Computed values

crystal & symmetry & system & functional & result \\
\hline
LaY2Ni4Ga2 & C2/m & - & r2SCAN & electrons per atom (filled shells, Ni 3d) 8.9; band centre from the Fermi level (filled shells, Ni 3d) -1.99 eV; electrons per atom (filled shells, Ga 4s) 1.2; band centre from the Fermi level (filled shells, Ga 4s) -7.08 eV; electrons per atom (filled shells, Ga 4p) 2.6; band centre from the Fermi level (filled shells, Ga 4p) -2.73 eV \\
Ti₅N₂(100) & C2/c & a half-occupied layer of Ti termination above Ti and N & r2SCAN & outer atoms move out from slab middle (Ti) -0.27 Å \\